First-principles data

According to r²SCAN+rVV10, the (111) facet of orthorhombic Ba3ZnO4 (Pnma, orthorhombic) (remark: perhaps lowered by a distortion) has a surface formation energy of 0.7 J/m^2.
At the r2SCAN level, the (010) surface of Nb2Te3O11 (P21212) (ending in O over Te) shows a surface formation energy of 0.8 J/m^2.
At the r2SCAN level, the (20-1) facet of monoclinic PdAsO4 (P2/m, monoclinic) shows a surface formation energy of 0.6 J/m^2.
According to r²SCAN+rVV10, the (11-21) facet of trigonal Hf6ON2 (P-31m, trigonal) has a surface formation energy of 2.1 J/m^2.
At the r²SCAN+rVV10 level, the (01-18) surface of Ge3As2Se6 (R-3m) (ending in Se over As) shows a surface formation energy of 0.3 J/m^2.
According to r²SCAN+U+rVV10, the (110) facet of monoclinic LaCu2O4 (C2/c, monoclinic) (remark: may be polar) has a surface formation energy of 1.6 J/m^2.
According to r2SCAN, the (001) facet of orthorhombic La2MgO4 (Cmce, orthorhombic) (half a plane of O termination above O) has a surface formation energy of 1.1 J/m^2.
According to r²SCAN+rVV10, the (10-10) facet of WC-type HfS has a surface formation energy of 2.0 J/m^2.
According to rev-vdW-DF2, the (11-20) facet of hexagonal Ba3SnN (P6_3/mmc, hexagonal) (7.6 Å thick film) (remark: doubtful: it includes the strain energy of another functional's geometry) has a surface formation energy of 0.5 J/m^2.
At the r2SCAN level, the (10-14) facet of trigonal PmCu2BS4 (P3_121, trigonal) shows a surface formation energy of 0.6 J/m^2.
At the r2SCAN level, the (110) facet of monoclinic AgAlF5 (C2/c, monoclinic) (remark: perhaps lowered by a distortion) shows a surface formation energy of 0.6 J/m^2.
According to r2SCAN, the (321) facet of tetragonal Fe8Co (I4/mmm, tetragonal) has a surface formation energy of 2.7 J/m^2.
At the r2SCAN level, the (100) facet of tetragonal HoVO4 (I4_1/amd, tetragonal) (O termination above HoVO2) shows a surface formation energy of 0.7 J/m^2.
At the rev-vdW-DF2 level, the (001) surface of rock-salt AgF (Fm-3m) (7.3 Å film) (remark: doubtful: it includes the strain energy of another functional's geometry) shows a surface formation energy of 0.4 J/m^2.
According to r²SCAN+rVV10, the (100) facet of orthorhombic Hf6Zr3N (Cmc2_1, orthorhombic) has a surface formation energy of 2.1 J/m^2.
According to r2SCAN, the (30-31) surface of LaGaBi2 (P6/mmm) has a surface formation energy of 0.7 J/m^2.